r2SCAN run on monoclinic Li₄SeO₅ (C2/c) finished: calculated band gap = 3.47 eV
r2SCAN run on alpha-Al2O3 (R-3c), F on O's site finished: transition level above valence band (+1/-1) = 6.78 eV
r2SCAN run on tetragonal Mg₂Rh₅ZnB₂ (P4/mbm) finished: absorption of a small sphere in water (400 to 700 nm) = 20 μm²/μm³, absorption of a small sphere in water (700 to 1350 nm) = 5.8 μm²/μm³
r2SCAN run on GaAl3As4 (P-43m), (210) surface, ending in half a plane of Al over half a plane of As, Al (out of GaAl) and 2 As, from the bulk band edges finished: surface electron affinity = 3.90 eV
PBEsol run on tetragonal NbPd₁₂Sn₃ (P4/mmm), substitutional Sb on the Sn site (site 2 of 2), 1 in 6 finished: density of states within about 0.4 eV of the Fermi level = 0.423 states/eV per atom
r2SCAN run on triclinic thulium disilicate (Tm₂Si₂O₇) (P1̄) finished: mean electron mass = 0.52 electron masses
r2SCAN run on orthorhombic Zn₄As₂Se (Cmcm) finished: energy above hull = 99 meV/atom, cohesive energy = 2.32 eV/atom, density = 5.49 g/cm³
Boltzmann equation in r2SCAN run on G-lanthanum disilicate, temperature: 300 finished: mean lattice thermal conductivity in r2SCAN at 300 K = 1.46 W/(m K), lattice thermal conductivity in its worst direction at 300 K by the Boltzmann equation in r2SCAN = 1.31 W/(m K), ratio of the best direction's lattice thermal conductivity to the worst's at 300 K by the Boltzmann equation in r2SCAN = 1.23, mean width of the phonons, as a share of their frequency, at 300 K by the Boltzmann equation in r2SCAN = 3.10 %, share of the lattice thermal conductivity that is tunnelling between modes at 300 K by the Boltzmann equation in r2SCAN = 31.97 %
TM run on rhombohedral Ca₂Cu₃As (R3̄m) finished: density of states within about 0.2 eV of the Fermi level = 0.547 states/eV per atom
r2SCAN run on La2AlO4 (P63/mmc) finished: volume = 14.6 Å³ per atom
r2SCAN+rVV10 run on monoclinic tetrafluorobenzene (C₆H₂F₄) (P2₁/c) finished: field gradient Vzz (H) = 2.86 ×10²¹ V/m², field gradient's asymmetry (H) = 0.07, quadrupole coupling size (H) = 0.198 MHz, highest NQR line (H) = 0.152 MHz
r2SCAN+rVV10 shifted to the HSE06 gap run on Rb2NpSnTe4 (P2/m) finished: calculated onset above band gap = 0.00 eV, direct absorption at 589 nm = 8.5 per μm, efficiency of an ideal solar cell 0.5 μm thick by direct absorption = 17.1 %
r2SCAN run on tetragonal BaMn₂C₂ (I4/mmm) finished: mean Bader basin volume (Ba) = 25.2 Å³, mean Bader basin volume (Mn) = 10.3 Å³, mean Bader basin volume (C) = 15.3 Å³
HSE06 with spin–orbit coupling run on monoclinic BaIn₂(P₂O₇)₂ (C2/c), n-type carriers finished: Seebeck coefficient at 600 K (doping 1e+18 per cm³) = -494 μV/K, Seebeck coefficient at 600 K (doping 1e+19 per cm³) = -299 μV/K, Seebeck coefficient at 600 K (doping 1e+20 per cm³) = -125 μV/K
LDA run on hexagonal SrHOBr (P6₃mc) (remark: doubtful: it includes the strain energy of another functional's geometry) finished: energy of formation = -2.30 eV per atom
r2SCAN+D3(BJ)-ATM run on Ti2Nb2CN3 (P4/mmm), neutral Nb-on-Ti antisite (next to 6 N), 32-atom cell, from the pure elements finished: defect formation energy = 1.59 eV
OFR2 run on MgScRhPt (F-43m) finished: volume = 15.8 Å³ per atom
HSE06 run on trigonal Mg₂Ir₃Sb (P3̄m1) finished: energy of formation = -0.46 eV per atom
PBEsol run on monoclinic In₂TaNbO₈ (P2), -1.5% biaxial strain in the (010) plane finished: energy relative to the unstrained cell = 4.753 meV/atom, mean in-plane stress, positive in tension = -4.224 GPa
r2SCAN+rVV10 run on cubic ZrN(100) on top of cubic ZrB₁₂(100) finished: work of separation = 2.65 J/m², shortest distance across = 1.57 Å, contact potential = -2.73 eV
HSE06 run on Co2PtNi (I4/mmm), -3% biaxial strain in the (100) plane, other dimensions held finished: net moment = 1.32 μB per atom
r2SCAN run on tetragonal vanadium oxytrifluoride (VOF₃) (I4₁/a) finished: electronic permittivity by r2SCAN = 2.64
r2SCAN+rVV10 run on tetragonal YCuNiS₄ (P4₁22) finished: density = 4.31 g/cm³, energy above competing phases = 145 meV/atom, cohesive energy = 4.66 eV/atom, states at Fermi level = 0.16 per eV per atom
r2SCAN run on monoclinic La₂CuSnO₆ (P2₁/m), at 300 K finished: frequency below which heat is carried in 100 nm grains (50%) = 54 cm-1, frequency below which heat is carried in 100 nm grains (90%) = 312 cm-1
r2SCAN+U+rVV10 run on monoclinic TlBaCu₂Cl₆ (C2/c) finished: states at Fermi level with spin-orbit coupling = 0.11 per eV per atom
r2SCAN+U run on Cs4RbPu3O12 (I4/mmm) finished: field gradient Vzz (Cs) = 10.1 ×10²¹ V/m², field gradient's asymmetry (Cs) = 0.63, quadrupole coupling size (Cs) = 0.834 MHz, highest NQR line (Cs) = 0.171 MHz, field gradient Vzz (Rb) = -0.47 ×10²¹ V/m², field gradient's asymmetry (Rb) = 0.08
MS0 run on rhombohedral Zr₂AlN (R3̄m) finished: density of states within about 0.2 eV of the Fermi level = 0.358 states/eV per atom, mean Fermi velocity = 4.918 10⁵ m/s
r2SCAN run on Ca2AgCuF8 (P-1) finished: electron density of states mass = 14 m_e, effective density of conduction states at 300 K = 1.3e+21 per cm³, distance to the next conduction band of its spin = 3.76 eV, distance to the conduction bottom of the other spin = 1.08 eV, hole mass = 22 m_e, hole density of states mass = 10 m_e
r2SCAN+D4 run on rhombohedral BSiPN₄ (R3), +4.5% biaxial strain in the (10-10) plane, other dimensions held (remark: without LO-TO splitting) finished: top optical phonon = 1212 cm⁻¹
r2SCAN with HSE06 band edges run on orthorhombic YBiO₃ (Pnma), substitutional Sn on the Bi site finished: transition level above valence band (+1/-1) = 2.00 eV, transition level below conduction band (+1/-1) = 1.94 eV
r2SCAN+rVV10 run on monoclinic CsTlO (C2/m) finished: field gradient Vzz (O) = -2.37 ×10²¹ V/m², field gradient's asymmetry (O) = 0.34, quadrupole coupling size (O) = 1.47 MHz, highest NQR line (O) = 0.431 MHz
MACE-MPA-0 (machine-learned potential) run on orthorhombic MnCoSi (Pnma), +2% uniaxial strain along [010], other dimensions held finished: energy relative to the unstrained cell = 3.151 meV/atom, uniaxial stress, positive in tension = 4.170 GPa